{"formula": "LaRh4In6", "sg": "I-42m", "xc": "r²SCAN", "theoretical electronic band gap [eV]": 0.00}
{"formula": "delta′-Ti2N", "case": "600 K", "xc": "r²SCAN", "remark": "metallic, and in good metals electrons carry most of the heat; by r2SCAN, their part is 19 W/(m K) at 300 K; the lattice part leaves out scattering by electrons, so may be too high", "phonon thermal conductivity in the a direction inside one 100 nm grain [W/m-K]": 15, "κ_L ∥ b (within one 100 nm grain) [W/m-K]": 15, "κ_L ∥ c (within one 100 nm grain) [W/m-K]": 11}
{"formula": "zinc-blende GaAs", "sg": "F-43m", "case": "F_i", "xc": "DD-RSH-CAM", "charge-state transition level (+1/-1) referenced to the VBM [eV]": 0.24, "charge-state transition level (+1/-1) under the CBM [eV]": 1.29}
{"formula": "Ag31Au(SO4)8Te8", "sg": "R3", "xc": "HSEsol", "theoretical fundamental gap including spin–orbit effects [eV]": 1.55, "density [g/cm3]": 6.76, "energy above the convex hull of competing phases [meV/atom]": -2}
{"formula": "BaLa2Mn2O7", "sg": "I4/mmm", "xc": "r2SCAN+U", "logarithmic volume derivative of the magnetic moment": 0.31, "inverse volume compressibility [GPa]": 153}
{"formula": "ScNi4Cd", "sg": "F-43m", "xc": "r²SCAN", "450 nm reflectance [%]": 49, "550 nm reflectance [%]": 59, "633 nm reflectance [%]": 67, "650 nm reflectance [%]": 70}
{"formula": "glassy SiO0.959N0.694", "xc": "r2SCAN+rVV10", "remark": "a learned potential made the glass; the cells have voids", "average Born effective charge of N [e]": -2.11, "average Born effective charge of O [e]": -1.79, "average Born effective charge of Si [e]": 3.20}
{"formula": "W3Mg on amorphous Al2O3", "xc": "r2SCAN with HSE06 band edges", "remark": "a learned potential made the glass; doubtful", "Schottky barrier Φ_p [eV]": 4.864}